First-principles data

- monoclinic gallium oxide, C-F pair (CO–FO): PBE0 (remark: C_O–F_O(+5) may not be converged) E_bind for C(O)[+4] + F(O)[+1] ⇌ (C(O)-F(O))[+5] (energy cost of separating the pair) -1.19 eV
- argutite (germanium dioxide), F-Sb pair (FO–SbGe): HSE06 E_bind for F(O)[+1] + Sb(Ge)[+1] ⇌ (F(O)-Sb(Ge))[+2] (energy cost of separating the pair) -0.77 eV, E_bind for F(O)[+1] + Sb(Ge)[+1] + 2 e⁻ ⇌ (F(O)-Sb(Ge))[0] (energy cost of separating the pair) 0.07 eV